DFT results

Crystal	Symmetry	Functional	Remark	Result
BaAg2(CN)4	I4/mmm	DFT (r2SCAN)	-	total magnetic moment 0.00 μB per formula unit
Cs₂KCrH₆	#225	DFT (r2SCAN)	-	total magnetic moment per formula unit 0.00 μB
AuCl	Cmcm	r2SCAN+D4	-	total magnetic moment 0.00 μB per formula unit
Fe2Pd5Au2	C2/m	DFT (r2SCAN)	-	total magnetic moment 7.93 μB/formula unit
CrMnPd6	P4/mmm	TPSS	other calculations of this phase find no net moment	net moment per formula unit 7.11 μB
LaFeAsO	P4/nmm	DFT (r2SCAN)	-	net moment 0.00 μB/formula unit
K₃NaS₂	#129	HSEsol	-	total magnetic moment per formula unit 0.00 μB
CoV₂S₆	#12	DFT-LDA	other calculations of this phase find no net moment	magnetic moment 0.58 μB per formula unit
CoPtCu	Imm2	LDA (VWN)	another spin order may be lower	total magnetic moment 2.09 μB per formula unit
PdNi	P-6m2	AM05	-	net magnetic moment per f.u. 1.08 μB
Mg₂GeSiN₄	#7	hybrid DFT (HSE06)	-	magnetic moment 0.00 μB per formula unit
K₄Al₃Si₃O₁₂Cl	#218	DFT (r2SCAN)	-	total spin moment 0.00 μB/formula unit
FeCo₄Sn₅	#123	DFT-LDA	another spin order may be lower	total spin moment 3.65 μB per formula unit
hexagonal dicobalt phosphide	-	LDA (VWN)	-	net magnetic moment 0.97 μB/formula unit
Mg₅InSb₄	#164	MS2	-	magnetic moment 0.00 μB/formula unit
TlMgCl₃ (thallium magnesium chloride)	#62	r2SCAN+rVV10	-	net moment per formula unit 0.00 μB
CaGeWO₆	#33	DFT (r2SCAN)	-	net magnetic moment 0.00 μB/formula unit
Y2Co2Zn	Immm	DFT (r2SCAN)	-	total magnetic moment 2.09 μB per formula unit
Mn2SeTe	P-4m2	DFT (r2SCAN)	not the ground state	magnetic moment per formula unit 10.00 μB
MoO2Cl2·H2O	P21/m	DFT (r2SCAN)	-	net magnetic moment 0.00 μB per formula unit
tetragonal scheelite bismuth vanadate	#88	r2SCAN+D3	-	total spin moment per formula unit 0.00 μB
CuIn₂GeO₆	#187	DFT (r2SCAN)	another spin order may be lower	net magnetic moment 1.21 μB per formula unit
Bi2MgS4	Fd-3m	r2SCAN+rVV10	-	magnetic moment per formula unit 0.00 μB
dysprosium gallium garnet (Dy₃Ga₅O₁₂)	-	DFT (r2SCAN)	4f moments left out	net magnetic moment 0.00 μB per formula unit